Computed values

- Ag$_{3}$Sb–BeTe(110) interface: r2SCAN interface energy 0.64 J/m²
- α-MnSO$_{4}$: PBE+D3 (remark: D3 may have made this false) formation energy -1.5 eV/atom; vs measured: formation enthalpy -254.6 kcal/mol (298 K, evaluated from literature data)
- orthorhombic PdTiO$_{4}$ [No. 65], temp. 600 K: r2SCAN lattice thermal conductivity 8.3 W/(m K), isotopically pure lattice thermal conductivity 8.3 W/(m K), lattice thermal conductivity in 100 nm grains 6.8 W/(m K), lattice thermal diffusivity 2.3 mm²/s, isochoric heat capacity 3.61 MJ/(m³ K), heat capacity weighted anharmonic linewidth percent of frequency 6.0
- cubic CaPd$_{4}$Sn$_{12}$ [No. 204]: r2SCAN interband ε2 (3 eV) 13, interband ε2 (5 eV) 4.3
- rhombohedral TiNbC [No. 160], (11-20) surface plane, t$_{film}$ = 7.7 Å: HSE06 (remark: doubtful: it includes the strain energy of another functional's geometry) surface energy 3.2 J/m2
- trigonal CsNaThCl$_{6}$ [No. 163]: r2SCAN+rVV10 hole mass (in the ab plane) 18 m_e, hole mass (along c) 16 m_e
- Tl3Sc2UTe6 [C2/m]: r2SCAN+rVV10 field gradient Vzz (Sc) -0.42 ×10²¹ V/m², field gradient's asymmetry (Sc) 0.76, quadrupole coupling size (Sc) 2.25 MHz, highest NQR line (Sc) 0.452 MHz
- trigonal Ca$_{3}$Cu$_{2}$Zn$_{2}$As$_{4}$ [No. 164]: r2SCAN mean Bader charge (Ca) 1.44 e, mean Bader charge (Cu) -0.14 e, mean Bader charge (Zn) 0.56 e, mean Bader charge (As) -1.29 e